First-principles data

Task: estimate the PBEsol result for Zn4PbSSe4 (I-4m2, No. 119).
Answer: volume of the conventional unit cell 485.0 Å³ and number of formula units Z 2

Task: estimate the r2SCAN+U result for CuTlPO4 (C2/c, No. 15).
Answer: volume of the conventional unit cell (56 atoms) 838.3 Å³ and volume per atom 14.97 Å³

Q: What does r2SCAN give for Y5C (R-3m)?
A: The volume of the conventional unit cell (hexagonal axes, Z = 3) is 510.7 Å³ and the volume per atom is 28.37 Å³.

Q: What does r2SCAN+rVV10 give for cesium hydrosulfide (I4/m, No. 87)?
A: The volume of the conventional unit cell is 604.1 Å³ and the number of atoms in the cell is 24.

Q: What does PBEsol give for SiGeC4N8 (P-43m, No. 215)?
A: The volume of the conventional unit cell is 310.5 Å³ and the number of atoms in the cell is 14.

Q: What does r2SCAN+SOC give for InScY2N4 (Pmmm, No. 47)?
A: The volume of the conventional unit cell is 107.4 Å³ and the number of formula units Z is 1.

Q: What does PBEsol give for xenotime-type gadolinium arsenate?
A: The volume of the conventional unit cell (24 atoms) is 322.9 Å³.

Task: estimate the PBE result for Ho4Fe5Si3 (P4mm).
Answer: volume of the conventional unit cell 210.5 Å³, number of atoms in the cell 12 and volume per atom 17.54 Å³

Q: What does r2SCAN give for MgBe2(PO4)2 (P-31c)?
A: The volume of the conventional unit cell is 257.9 Å³, the number of atoms in the cell is 26 and the volume per atom is 9.920 Å³.

Task: estimate the PBEsol result for Al4AuPdY2 (Pm, No. 6).
Answer: volume of the conventional unit cell (8 atoms) 149.9 Å³

Task: estimate the r2SCAN result for AlIn3As2Sb2 (Cmm2, No. 35).
Answer: volume of the conventional unit cell 482.9 Å³ and number of formula units Z 2

Q: What does r2SCAN give for perovskite potassium magnesium fluoride?
A: The volume of the conventional unit cell (5 atoms) is 62.65 Å³ and the volume per atom is 12.53 Å³.